Ni$_2$ZrSc (space group Amm2)
functional: r²SCAN
reflectivity (450 nm): 53 %
reflectivity (550 nm): 55 %
reflectivity (633 nm): 57 %
reflectivity (650 nm): 57 %

RuFe$_3$Zr$_2$ (space group P6$_3$/mmc)
functional: r²SCAN
reflectivity (450 nm): 57 %
reflectivity (550 nm): 58 %
reflectivity (633 nm): 61 %
reflectivity (650 nm): 61 %

TiRuRhIr (space group Pmmm)
functional: r²SCAN
reflectivity (450 nm): 68 %
reflectivity (550 nm): 64 %
reflectivity (633 nm): 61 %
reflectivity (650 nm): 61 %

Al$_2$AgLi$_2$ (space group R$\bar{3}$m)
functional: r²SCAN
reflectivity (450 nm): 56 %
reflectivity (550 nm): 57 %
reflectivity (633 nm): 55 %
reflectivity (650 nm): 54 %

La2AgAl2 (space group C2/m)
functional: r²SCAN
reflectivity (450 nm): 61 %
reflectivity (550 nm): 62 %
reflectivity (633 nm): 61 %
reflectivity (650 nm): 61 %

LaMgPt4Ga2 (space group R-3m)
functional: r²SCAN
reflectivity (450 nm): 51 %
reflectivity (550 nm): 64 %
reflectivity (633 nm): 69 %
reflectivity (650 nm): 69 %

ZnRhZr$_6$ (space group R$\bar{3}$)
functional: r²SCAN
reflectivity (450 nm): 57 %
reflectivity (550 nm): 64 %
reflectivity (633 nm): 67 %
reflectivity (650 nm): 67 %

RhCoTi$_2$ (space group Fm$\bar{3}$m)
functional: r²SCAN
reflectivity (450 nm): 53 %
reflectivity (550 nm): 49 %
reflectivity (633 nm): 49 %
reflectivity (650 nm): 48 %